Simulation summary

compound	symmetry	case	method	remark	result
HfPd2Cu	P4/mmm	-	r²SCAN	-	crystal density 12.10 g/cm³; mean distance to the closest neighbouring atom 2.709 Å; cell length a 3.343 Å; lattice parameter c 5.584 Å; minimum pair distance r_min around Pd sites 2.673 Å
trigonal LiCdScF₆	P3̄1c, no. 163	-	r²SCAN	-	NN Li–F separation 2.02 Å; NN Sc–F separation 2.02 Å; NN Cd–F separation 2.24 Å
HfSiO4	I41/amd	Si on Hf's site next to a vacancy of Hf	PBE0	-	E(−1/0) - E_VBM 1.63 eV; E(−2/−1) - E_VBM 1.87 eV
rhombohedral Ca₂P₂S₆	R3̄, no. 148	-	r2SCAN+rVV10	-	B0 25 GPa
orthorhombic Nb₂Ni₂GeSi	Pmc2₁, no. 26	-	r²SCAN	-	mean Bader effective charge QB of Nb 1.13 e; mean Bader effective charge QB of Ni -0.54 e; mean Bader effective charge QB of Ge -0.74 e; mean Bader effective charge QB of Si -0.45 e
tetragonal Ir₅Rh₄(001) surface	I4/mmm, no. 139	3.8 Å film	vdW-DF	-	work function 5.09 eV
triclinic MnF₆	P1̄, no. 2	-	r2SCAN+U+rVV10	-	hole effective mass mh* at 20° from the b* axis 3.4 m_0; effective mass of holes at 6° to the a-axis 6.8 m_0; hole effective mass at 4° from the normal to the ab plane 9.3 m_0
tetragonal PaCuGeO	P4/nmm, no. 129	-	r²SCAN	-	Fermi-level DOS projected onto Pa 6d orbitals (per eV per Pa atom) 0.078; Fermi-level DOS projected onto Pa 5f orbitals (per eV per Pa atom) 0.66; Fermi-level DOS projected onto Cu 3d orbitals (per eV per Cu atom) 0.041; Fermi-level DOS projected onto Ge 4s orbitals (per eV per Ge atom) 0.002; Fermi-level DOS projected onto Ge 4p orbitals (per eV per Ge atom) 0.072; Fermi-level DOS projected onto O 2p orbitals (per eV per O atom) 0.005
monoclinic LaY₃Ti₄O₁₂	Pm, no. 6	-	HSE	-	maximum absolute local magnetic moment on Ti (atomic-sphere integration) 0.67 μ_B
orthorhombic La₅Si₂Te	Fmmm, no. 69	Te_Si× center (site 1 of 2), 32-atom cell, from the pure elements	HSE	doubtful: it includes the strain energy of another functional's geometry	energy of formation -1.35 eV
monoclinic C₁₆H₁₃Cl₂N₃S	C2/c, no. 15	-	r2SCAN+rVV10	-	hull distance 286 meV per atom; cohesive energy (E_coh) 4.99 eV/atom; crystal density 1.56 g/cm³
monoclinic InTeSe₃	P2₁/m, no. 11	-	HSE06+SOC	-	undoped electrical conductivity over relaxation time at 300 K 34 ×10¹⁸ per Ω m s; undoped electrical conductivity over relaxation time at 600 K 34 ×10¹⁸ per Ω m s; undoped electrical conductivity over relaxation time at 900 K 35 ×10¹⁸ per Ω m s
rhombohedral Sr₂SbI	R3̄m, no. 166	temperature: 900, bands: hse06, carriers: electrons, doping: 19	r2SCAN's bands fitted to HSE06's (with spin-orbit coupling)	-	SOC-included HSE06 gap of the input bands 1.52 eV
tetragonal Sr₂Au₃AlGe₄	P4̄m2, no. 115	-0.8% uniaxial strain along [001]	SevenNet-0 (machine-learned potential)	-	energy relative to the unstrained structure 0.167 meV per atom; axial stress under uniaxial loading (tensile positive) -0.305 GPa
tetragonal WMoGeSi₃	P4mm, no. 99	Ge_Mo× center, 24-atom cell, from the pure elements	GGA-PBEsol	-	energy of formation 5.22 eV
orthorhombic Y₃InC₂	Cmcm, no. 63	-	r²SCAN	-	V/N 21.9 Å3/atom